Computed values

[GGA-PBEsol] Pb2SSe in R-3m: volume of the conventional unit cell (hexagonal axes) = 324.3 Å³, number of atoms in the cell = 12, volume per atom = 27.03 Å³
[r2SCAN+rVV10] Sr2CaAsCl3 in P4/mmm: unit cell volume = 211.0 Å³, number of atoms in the cell = 7, volume per atom = 30.14 Å³
[BEEF-vdW] Ba3SnO5 in P4/mmm: conventional cell volume = 165.2 Å³, number of formula units Z = 1
[PET-OMAD-S+D3(BJ) (machine-learned potential)] carbon dioxide in P42/mnm: unit cell volume = 88.64 Å³, number of atoms in the cell = 6
[r2SCAN+D4] TlGaTe2 in I4/mcm: cell volume V = 496.0 Å³, number of formula units Z = 4
[r2SCAN+rVV10] C7H7IN2O in C2/c: cell volume V = 1551 Å³, number of atoms in the cell = 144
[GGA-PBEsol] ZrGe3O8 in C2/m: unit cell volume (24 atoms) = 245.7 Å³
[MACE-MPA-0 (machine-learned potential)] delta-TiCu in P4/mmm: cell volume V = 28.86 Å³, number of atoms in the cell = 2
[rVV10] C4H5N3Te in P-1: unit-cell volume (Z = 2) = 297.8 Å³
[GGA-PBEsol] B2 PdBe in Pm-3m: cell volume = 21.90 Å³, number of formula units Z = 1
[r²SCAN] Nd4Mg3Co2 in P2/m: unit-cell volume (9 atoms) = 234.1 Å³
[MACE-MPA-0 (machine-learned potential)] PtNiSi2 in P4mm: unit cell volume = 52.57 Å³, number of formula units Z = 1
[r²SCAN] Sr2Pt3InAl4 in P-4m2: volume of the unit cell = 206.5 Å³, number of atoms in the cell = 10, volume per atom = 20.65 Å³
[r²SCAN] RbInF2Cl2 in P4/mmm: unit cell volume (Z = 1) = 146.2 Å³, volume per atom = 24.37 Å³
[GGA-PBE] Cr2MoWN4 in Fmm2 (remark: doubtful): conventional cell volume = 296.0 Å³, number of formula units Z = 4, volume per atom = 9.249 Å³
[GGA-PBEsol] gallium nitride: conventional cell volume (Z = 2) = 45.46 Å³
[r²SCAN] Sc2SnO in P63/mmc: cell volume = 134.0 Å³, number of atoms in the cell = 8
[GGA-PBEsol] magnesium sesquicarbide in Pnnm: cell volume = 124.9 Å³, number of formula units Z = 2
[HSE06] CsTlSnF6 in P312: cell volume (Z = 1) = 217.8 Å³
[GGA-PBEsol] PrRhNiPbSb in P4/nmm: unit cell volume (Z = 2) = 204.2 Å³
[GGA-PBE] cubic lithium sulfide: unit cell volume (Z = 4) = 185.7 Å³
[PET-OMat-S (machine-learned potential)] Fe3CoPt2 in P2/m: cell volume (Z = 1) = 79.02 Å³
[r²SCAN] Cu3MoO6 in R3c: conventional cell volume (hexagonal axes) = 663.0 Å³, number of atoms in the cell = 60
[r2SCAN+rVV10] Ag3Cd in I4/mmm: cell volume = 140.5 Å³, number of atoms in the cell = 8
[r²SCAN] K3(AsF6)Cl2 in C2/m: cell volume V = 517.2 Å³, number of formula units Z = 2
[r2SCAN+rVV10] C12H32CaO19 in C2: unit cell volume (128 atoms) = 997.1 Å³
[MEAM (force field)] Mn2Fe3 in Fmmm: volume of the conventional unit cell = 238.9 Å³, number of atoms in the cell = 20
[r2SCAN+rVV10] YCrF6 in R-3: conventional cell volume (hexagonal axes) = 403.1 Å³, number of formula units Z = 3
[r2SCAN+U] La6Zn4O13 in Ima2: cell volume V (92 atoms) = 1291 Å³, volume per atom = 14.03 Å³
[HSE06] Mg2Hg3Te4Se in I-4m2: volume of the unit cell (20 atoms) = 660.8 Å³
[PET-OMat-S (machine-learned potential)] Ca5ZnIn4 in P4/mmm (remark: doubtful: it relaxed to a cell whose proportions differ from the given one's by over 8%): unit cell volume = 279.8 Å³, number of atoms in the cell = 10
[GGA-PBEsol] PdCuTe4 in P2/m: unit cell volume (6 atoms) = 139.9 Å³